Simulation summary

| crystal | symmetry | system | functional | result |
|---|---|---|---|---|
| cubic Ca3AsN | - | - | HSE06 + SOC | 900 K conductivity-to-relaxation-time ratio (undoped) 0.00078 ×10¹⁸ per Ω m s |
| Dy2SiO4Se | Pbcm, #57 | - | DFT-r2SCAN | Fröhlich coupling constant α for holes 4.46; polaron binding energy for holes 198 meV; average energy of the polar longitudinal-optic modes 41 meV |
| AgTeS | P1 | - | r2SCAN+rVV10 | nearest-neighbour Te–S distance 2.43 Å; nearest-neighbour Ag–S distance 2.62 Å |
| ScNb3P6O24 | R3, #146 | - | DFT-r2SCAN | hole eff. mass (ab plane) 9.8 m_0; hole effective mass along the c axis 8.2 m_0 |
| Al3Co14Pr2 | R-3m, #166 | - | DFT-r2SCAN | main component Vzz of the EFG tensor at Al 2.19 ×10²¹ V/m²; Al-site field-gradient asymmetry parameter 0.44; Al quadrupolar coupling constant CQ (absolute value) 7.77 MHz; highest Al NQR frequency 2.25 MHz |
| Cr2La2BaO7 | I4/mmm, #139 | - | r2SCAN+U | band gap pressure coefficient -28.3 meV/GPa; theoretical band gap volume deformation potential 4.68 eV; theoretical logarithmic volume derivative of the minimum direct bandgap 4.58 eV; relative change in magnetic moment per unit volumetric strain, (dM/M)/(dV/V) 0.26; incompressibility K 165 GPa |
| SrIn2SnO6 | R-3 | - | DFT-r2SCAN | lattice constant a 5.532 Å; lattice parameter c 17.63 Å; calculated density 5.671 g cm⁻³; ⟨dNN⟩ 2.145 Å; average bond length from In to its 6 closest atoms 2.202 Å |
| TiMgF6 | Fm-3m, #225 | - | SOGGA | B0 83 GPa |
| Mg2BiSbO6 | R3, #146 | - | DFT-r2SCAN | B/G 1.97; longitudinal speed of sound 5.90 km/s; vt 3.24 km/s; mean acoustic wave velocity 3.62 km/s; ΘD 469 K; minimum phonon thermal conductivity 1.3 W/(m K) |
| Ga6Pt2Pd | P-3m1, #164 | - | DFT-r2SCAN | atomic volume 17.4 Å³ per atom |
| Ga3Mn4V2 | P-3m1, #164 | - | DFT-r2SCAN | main component Vzz of the EFG tensor at V 1.56 ×10²¹ V/m²; V-site field-gradient asymmetry parameter 0.00; V quadrupolar coupling constant CQ (absolute value) 1.96 MHz; highest V NQR frequency 0.421 MHz |
| BaGeF6 | R-3m, #166 | As substituting for Ge, growth conditions most conducive to defect formation | r2SCAN with HSE06 band edges | E_form (EF at midgap) -0.09 eV |